Simulation summary

Task: estimate the r²SCAN+rVV10, from the Fermi surface result for MgHgSn (space group F-43m).
Answer: average plasma frequency ω<sub>p</sub> 4.63 eV

Task: estimate the r²SCAN, from the Fermi surface result for Na<sub>2</sub>Nb<sub>3</sub>O<sub>9</sub>Sn (space group No. 158).
Answer: average plasma frequency ω<sub>p</sub> 2.93 eV